Ca₂NiVO₆ [P2₁/m] was studied in r²SCAN+U, where its energy above hull (E_hull) equals 102 meV per atom, its density of states at the Fermi level equals 0.15 per eV per atom, its band value of the electronic specific heat coefficient equals 3.6 mJ/(mol K²) and its density equals 4.49 g cm⁻³.
Within r2SCAN, MgPt₂Ag [I4/mmm] is found to have an energy above hull (E_hull) of 74 meV per atom, an atomisation energy per atom of 4.45 eV/atom, a density of states at the Fermi level of 0.34 per eV per atom, a band value of the electronic specific heat coefficient of 3.16 mJ/(mol K²), a density of 13.67 g cm⁻³ and a formation enthalpy with spin-orbit coupling of -0.436 eV/atom.
Within r²SCAN+rVV10, Pb₃O(BO₃)F [Pbcm] is found to have a constant-volume heat capacity (Cv, 50 K) of 67.5 J/(mol K), a constant-volume heat capacity (Cv, 100 K) of 111.6 J/(mol K), a constant-volume heat capacity (Cv, 200 K) of 153.9 J/(mol K), a constant-volume heat capacity (Cv, 298 K) of 176.4 J/(mol K), a constant-volume heat capacity (Cv, 600 K) of 205.2 J/(mol K) and a constant-volume heat capacity (Cv, 1000 K) of 216.9 J/(mol K).
Ba₂LaCu₅S₆ [C2/m] was studied in r2SCAN, where its S_vib(50 K) equals 67 J/(mol K), its S_vib(100 K) equals 190 J/(mol K), its S_vib(200 K) equals 379 J/(mol K), its S_vib(298 K) equals 507 J/(mol K), its S_vib(600 K) equals 743 J/(mol K) and its S_vib(1000 K) equals 920 J/(mol K).
Within r2SCAN, La5In4Al [P4/mmm] is found to have an energy above hull (E_hull) of 34 meV per atom, an atomisation energy per atom of 3.87 eV/atom, a density of states at the Fermi level of 0.40 per eV per atom, a band value of the electronic specific heat coefficient of 9.4 mJ/(mol K²) and a density of 6.47 g cm⁻³.
Within PBEsol+DMFT, Co₂Sn₃ [P6₃/mmc] is found to have a γ of 11.055 mJ/(mol K²).
Within r2SCAN, PrPt₄In [F4̄3m] (remark: 4f levels left out) is found to have an energy above hull (E_hull) of 0.0 meV per atom, a density of states at the Fermi level of 0.53 per eV per atom, a band value of the electronic specific heat coefficient of 7.44 mJ/(mol K²), a density of 15.23 g cm⁻³ and a formation enthalpy with spin-orbit coupling of -0.832 eV/atom.
Within r2SCAN, ScZrGa₃ [Cmcm] is found to have an energy above hull (E_hull) of 46 meV per atom, an atomisation energy per atom of 4.28 eV/atom, a density of states at the Fermi level of 0.45 per eV per atom, a band value of the electronic specific heat coefficient of 5.25 mJ/(mol K²) and a density of 6.30 g cm⁻³.